First-principles data

Within r²SCAN, Au$_3$Mg$_2$Zn in P4/mmm is found to have an electric field gradient (EFG) V$_{zz}$ at magnesium nuclei of 0.04 ×10²¹ V/m², a η of the EFG at Mg of 0.00, a magnitude of C$_Q$(Mg) of 0.209 MHz, a highest ν$_{NQR}$(Mg) of 0.063 MHz, an electric field gradient (EFG) V$_{zz}$ at zinc nuclei of -0.27 ×10²¹ V/m² and a η of the EFG at Zn of 0.00. Li2HfBr6 in P-31m was studied in LDA+SOC, where its direction-averaged hole mass m$_h$ (harmonic mean) equals 0.812 m0. Within r²SCAN, Cu$_2$HfSeTe$_2$ in C2/m is found to have a B/G ratio of 1.82, a speed of longitudinal sound waves of 3.21 km s⁻¹, a S-wave velocity V$_S$ of 1.81 km s⁻¹, an average acoustic velocity of 2.01 km s⁻¹, a θ$_{Debye}$ of 207 K and a minimum lattice contribution to the thermal conductivity of 0.45 W m⁻¹ K⁻¹. FrIF$_{4}$ in I4/mcm was studied in r2SCAN + SOC, where its VB spin splitting equals 0.00 meV, its valence-band spin-splitting constant equals 0.00 eV Å, its conduction-band spin splitting Δ$_c$ equals 0.00 meV and its k-linear conduction-band spin-splitting coefficient equals 0.00 eV Å. Within r2SCAN+rVV10 shifted to the HSE06 gap, GaGeAsS in P3m1 is found to have a long-wavelength refractive index of 2.95, an ε$_∞$ of 8.70, a refractive index at 589 nm of 3.31, a zero-frequency electronic birefringence Δn(0) of 0.125, an optical birefringence at 589 nm of 0.166 and a photon energy hν at the 1 per micron onset of direct absorption of 1.67 eV. Within r²SCAN, AsBiCo in P2$_1$/c is found to have a Co 3d PDOS at E$_F$ (states/eV/Co atom) of 0.14, a Bi 6s PDOS at E$_F$ (states/eV/Bi atom) of 0.010, a Bi 6p PDOS at E$_F$ (states/eV/Bi atom) of 0.067, an As 4s PDOS at E$_F$ (states/eV/As atom) of 0.013 and an As 4p PDOS at E$_F$ (states/eV/As atom) of 0.067. Se$_3$Sn$_2$Te in Pm was studied in r2SCAN+rVV10, where its rigidity modulus equals 17.9 GPa, its Young's modulus (Y) equals 44.8 GPa, its Poisson's ratio (μ) equals 0.26, its density ρ equals 5.96 g/cm3, its bulk modulus B equals 23.5 GPa and its universal anisotropy factor A$_U$ equals 3.7. Within r2SCAN+rVV10 with HSE06 band edges, a phosphorus monovacancy in PSrTe$_3$ in P2$_1$/c is found to have a 0–0 transition energy for hole capture starting from charge state -1 of 1.09 eV. the (100) PdSbSr surface in I4$_1$md (t$_{film}$ = 11.2 Å) was studied in LDA, where its work function Φ equals 3.7 eV. Within r2SCAN+rVV10, Sr3AsP in P21/c is found to have a ΔE$_{hull}$ of 30 meV atom⁻¹, an atomization energy per atom of 3.77 eV/atom and a density ρ of 3.89 g/cm3. Ru$_3$V in P6$_3$/mmc was studied in r2SCAN + SOC, where its spin-only saturation magnetization μ₀M_s equals 0.06 T. Co$_6$CrGa$_5$ in Cmmm was studied in r²SCAN, where its logarithmic derivative of the magnetic moment with respect to volume equals 1.90 and its bulk modulus B equals 182 GPa.